DFT results

Q: What does PBE give for Ag4KF4 in No. 65?
A: The net magnetic moment is 0.00 μB per atom.